Calculated properties

Crystal, Symmetry, Functional, Remark, Result
LiZnSeCl, "R3m, no. 160", HSE, doubtful: it includes the strain energy of another functional's geometry, E_form -1.34 eV per atom
Cr3GeC2, "P63/mmc, no. 194", r²SCAN, -, on-site magnetic moment m_Ge -0.11 μ_B; on-site magnetic moment m_C -0.07 μ_B
Y3GaSe6, Cmc21, r2SCAN+rVV10, -, hole mass along the a-axis 0.26 m_e; hole effective mass along the c axis 1.0 m_e; hole effective mass along b 37 m_e
RhAg4, I4/m, BLYP, -, cell volume per atom 18.3 Å3/atom
ordered YTe0.5S0.5, "R3m, no. 160", r2SCAN+rVV10, -, electric field gradient V_zz at Te 6.10 ×10²¹ V/m²; EFG asymmetry (Te) 0.00; electric field gradient V_zz at S -1.62 ×10²¹ V/m²; EFG asymmetry (S) 0.00; absolute value of the nuclear quadrupole coupling constant of sulfur 2.72 MHz; highest-frequency S NQR line 1.36 MHz
Pd5AuP2, "Immm, no. 71", r²SCAN, -, Pd 4d PDOS at E_F (states/eV/Pd atom) 0.29; Au 5d PDOS at E_F (states/eV/Au atom) 0.076; P 3p PDOS at E_F (states/eV/P atom) 0.53
In5As2PSO2, "Pmm2, no. 25", GGA-PBEsol, -, calculated bandgap energy 0.00 eV
Mg5Rh4In, P4/mmm, r²SCAN, -, shear modulus 52.3 GPa; modulus of elasticity in tension 132 GPa; Poisson's ratio σ 0.26; D_calc 6.68 g/cc; bulk modulus 91.0 GPa; A^U 0.63